crystal & symmetry & system & method & remark & result \\
\hline
wolframite-type magnesium wolframate & - & W 4f core level, reference: tungsten, in space group 229 & DFT (r2SCAN) & - & core-level binding energy referenced to the VBM 32.92 eV; core-level shift (CLS) 1.52 eV; initial-state core-level shift -0.14 eV; final-state contribution to the core-level shift 1.66 eV \\
YCu$_2$B$_2$C & #139 & - & DFT (r2SCAN) & - & reflectance at 450 nm 38 %; reflectance at 550 nm 39 %; reflectance at 633 nm 43 %; reflectance at 650 nm 43 % \\
SrThBr$_6$ & #12 & - & r²SCAN+D3(BJ) & - & min. optical phonon freq. at Γ (imag. as negative) 23.86 cm^-1 \\
R-3m Bi(0001) on P63mc BeO(10-10) & - & - & r²SCAN+rVV10 with HSE06 band edges & this method failed a lab check: a barrier's change between two metals on one substrate & Schottky barrier height for electrons 5.06 eV; Schottky barrier height for holes 4.53 eV \\